Computed values

| Formula | Symmetry | Method | Result |
|---|---|---|---|
| TiMoCu2 | P4mm | DFT (r2SCAN) | unit-cell volume (4 atoms) 55.73 Å³ |
| AgSi4 | Fmmm | PET-OMAD-S (machine-learned potential) | cell volume V 347.4 Å³; number of atoms in the cell 20 |
| orthorhombic moly disilicide | F222 | DFT (PBE) | conventional cell volume 813.0 Å³; number of atoms in the cell 60 |
| monoclinic Ga4NP2As | Cm | N12 | cell volume (Z = 2) 287.4 Å³; volume per atom 17.96 Å³ |
| orthorhombic perovskite NaOsO3 | - | r2SCAN+D4 | unit cell volume (20 atoms) 214.8 Å³ |
| tetragonal AgBSe2 | I-42d | DFT (PBE) | unit cell volume (16 atoms) 311.8 Å³ |
| hexagonal EuGe3 | P6_3/mmc | DFT (r2SCAN) | cell volume V (Z = 2) 172.2 Å³ |
| Ga3AsSe3Te3 | R3m | BEEF-vdW | volume of the unit cell (hexagonal axes, Z = 3) 792.1 Å³ |
| monoclinic RbZr10O4N8 | P2_1/m | DFT (r2SCAN) | volume of the conventional unit cell (Z = 2) 631.6 Å³; volume per atom 13.73 Å³ |
| Ba2GeO4 | I4/mmm | DFT (r2SCAN) | cell volume V 208.0 Å³; number of atoms in the cell 14 |
| tetragonal Nb3IrPt2 | P4/mmm | PET-OMat-S (machine-learned potential) | conventional cell volume 98.42 Å³; number of formula units Z 1; volume per atom 16.40 Å³ |
| tetragonal AuCuIn4 | P4/mmm | r2SCAN+SOC | unit cell volume 132.8 Å³; number of atoms in the cell 6; volume per atom 22.13 Å³ |